Computed values

Calculations on a-ZrSiBaOx (Zr:Si:Ba = 63:23:14) with r2SCAN+rVV10 (remark: a learned potential made the glass) yield an optical dielectric constant of 3.83 and a static dielectric constant κ of 16.2.
Calculations on amorphous Al75Sr25 oxide with r2SCAN+rVV10 (remark: a learned potential made the glass) yield an optical dielectric constant of 2.77 and a static dielectric constant κ of 9.33.
Calculations on amorphous Si55Ca36Mg9 oxide with r2SCAN+rVV10 (remark: a learned potential made the glass) yield an optical dielectric constant of 2.60 and a static dielectric constant κ of 7.93.
With r2SCAN+rVV10, we obtain for a-Ge–Se (6 at.% Ge and 94 at.% Se) (remark: a learned potential made the glass) an optical dielectric constant of 7.09 and a static dielectric constant κ of 8.54.
With r2SCAN+rVV10, we obtain for a-SnZnGaOx (Sn:Zn:Ga = 69:25:6) (remark: a learned potential made the glass) an optical dielectric constant of 4.28 and a static dielectric constant κ of 15.1.
Calculations on amorphous Zr60La40 oxynitride with 30% N with r2SCAN+rVV10 (remark: a learned potential made the glass) yield an optical dielectric constant of 5.31 and a static dielectric constant κ of 27.3.
With r2SCAN+rVV10, we obtain for a-ZrHfNbAlOx (Zr:Hf:Nb:Al = 36:26:23:15) (remark: a learned potential made the glass) an optical dielectric constant of 4.45 and a static dielectric constant κ of 20.6.
Calculations on a-SiAlBOx (Si:Al:B = 39:36:25) with r2SCAN+rVV10 (remark: a learned potential made the glass; the cells have voids) yield an optical dielectric constant of 2.30 and a static dielectric constant κ of 4.88.
Calculations on a-Hf-La-O-N (cation ratio Hf:La = 59:41, N/(N+O) = 0.29) with r2SCAN+rVV10 (remark: a learned potential made the glass) yield an optical dielectric constant of 5.06 and a static dielectric constant κ of 24.3.
Calculations on a-TaGaNbOx (Ta:Ga:Nb = 52:35:13) with r2SCAN+rVV10 (remark: a learned potential made the glass) yield an optical dielectric constant of 3.93 and a static dielectric constant κ of 15.3.
Calculations on a-Ge–Se–S (40 at.% Ge, 28 at.% Se and 32 at.% S) with r2SCAN+rVV10 (remark: a learned potential made the glass) yield an optical dielectric constant of 7.30 and a static dielectric constant κ of 12.9.
Calculations on a-Ge–Sb–Te–Se (25 at.% Ge, 14 at.% Sb, 6 at.% Te and 55 at.% Se) with r2SCAN+rVV10 (remark: a learned potential made the glass) yield an optical dielectric constant of 9.16 and a static dielectric constant κ of 20.3.
With r2SCAN+rVV10, we obtain for a-SnInGaWOx (Sn:In:Ga:W = 31:30:22:17) (remark: a learned potential made the glass) an optical dielectric constant of 4.07 and a static dielectric constant κ of 14.5.
With r2SCAN+rVV10, we obtain for amorphous Zn70Zr30 oxide (remark: a learned potential made the glass) an optical dielectric constant of 4.27 and a static dielectric constant κ of 19.4.
Calculations on amorphous Ge26Se74 with r2SCAN+rVV10 (remark: a learned potential made the glass) yield an optical dielectric constant of 6.16 and a static dielectric constant κ of 8.32.
With r2SCAN+rVV10, we obtain for amorphous In38Zn34Hf28 oxide (remark: a learned potential made the glass) an optical dielectric constant of 4.30 and a static dielectric constant κ of 17.8.